## Sn4Ga4In3 in Amm2
r²SCAN results
DOS at EF: 0.44 per eV per atom